First-principles data

BaGa4O7 (C2/c), Si atom occupying a Ga lattice site (SiGa)
functional: a hydrogen-like model (on r2SCAN's band mass)
remark: a hydrogen-like estimate
HSE06 donor ionization energy: 0.06 eV
HSE06 ionization energy of the deepest defect level, measured from the nearer band edge: 0.06 eV

ordered GaSb0.75As0.25 (P-43m), interstitial Zn (Zn(i))
functional: the study of a defect in HSE06 (with r2SCAN+rVV10's lattice and size correction)
HSE06 donor ionization energy: 0.07 eV
HSE06 ionization energy of the deepest defect level, measured from the nearer band edge: 0.07 eV